We ran DFT (r2SCAN) on ordered Mg₀.₇₅Zn₀.₂₅O in P4/mmm (T = 600 K) and found that its lattice heat conductivity is 9.3 W/(m K), its isotopically pure lattice thermal conductivity is 9.5 W/(m K), its lattice thermal conductivity of a polycrystal with 100 nm grains is 6.1 W/(m K), its thermal diffusivity of the lattice is 2.3 mm²/s, its ρc_v is 4.10 MJ/(m³ K) and its heat-capacity-weighted anharmonic linewidth (% of frequency) is 3.7.
We ran r²SCAN+U on Ni₃Se₄O₁₀Cl₂ in C2/m (T = 300 K) and found that its lattice heat conductivity is 1.3 W/(m K), its isotopically pure lattice thermal conductivity is 1.3 W/(m K), its lattice thermal conductivity of a polycrystal with 100 nm grains is 1.1 W/(m K), its thermal diffusivity of the lattice is 0.59 mm²/s and its ρc_v is 2.24 MJ/(m³ K).
In experiments on Cu3Sn (phase not stated), the thermal conductivity is 70.4 W/(m K). When Cu₃Sn in Cmcm (T = 300 K) is calculated with DFT (r2SCAN) (remark: metallic, and in good metals electrons carry most of the heat; the lattice part leaves out scattering by electrons, so may be too high), the lattice heat conductivity is 1.6 W/(m K), the isotopically pure lattice thermal conductivity is 1.6 W/(m K), the lattice thermal conductivity of a polycrystal with 100 nm grains is 1.5 W/(m K), the thermal diffusivity of the lattice is 0.55 mm²/s, the ρc_v is 2.84 MJ/(m³ K) and the heat-capacity-weighted anharmonic linewidth (% of frequency) is 5.1.
When tristrontium diphosphide in I4̄2d (T = 300 K) is calculated with r²SCAN+rVV10, the lattice thermal conductivity along the a axis is 1.3 W/(m K), the lattice thermal conductivity κl in the b direction is 1.3 W/(m K) and the c-axis lattice thermal conductivity is 1.4 W/(m K).
When SrTiN₂ in P4/nmm (T = 600 K) is calculated with DFT (r2SCAN), the lattice heat conductivity is 5.4 W/(m K), the isotopically pure lattice thermal conductivity is 5.4 W/(m K), the lattice thermal conductivity of a polycrystal with 100 nm grains is 4.3 W/(m K), the thermal diffusivity of the lattice is 2.0 mm²/s, the ρc_v is 2.65 MJ/(m³ K) and the heat-capacity-weighted anharmonic linewidth (% of frequency) is 3.4.
We ran DFT (r2SCAN) on SrScO(AsO₄) in C2/c (T = 600 K) and found that its lattice heat conductivity is 1.7 W/(m K), its isotopically pure lattice thermal conductivity is 1.7 W/(m K), its lattice thermal conductivity of a polycrystal with 100 nm grains is 1.6 W/(m K), its thermal diffusivity of the lattice is 0.61 mm²/s, its ρc_v is 2.77 MJ/(m³ K) and its heat-capacity-weighted anharmonic linewidth (% of frequency) is 7.1.
Experiment gives V2O5 (Pmmn) a thermal conductivity of 4.4 W/(m K) (298 K). When B-divanadium pentoxide in C2/c (T = 300 K) is calculated with DFT (r2SCAN), the lattice thermal conductivity along the a axis is 9.0 W/(m K), the lattice thermal conductivity κl in the b direction is 6.5 W/(m K) and the c-axis lattice thermal conductivity is 5.9 W/(m K).
When ZnAlCrS₄ in Imma (T = 300 K) is calculated with DFT (r2SCAN), the lattice thermal conductivity along the a axis is 15 W/(m K), the lattice thermal conductivity κl in the b direction is 17 W/(m K) and the c-axis lattice thermal conductivity is 16 W/(m K).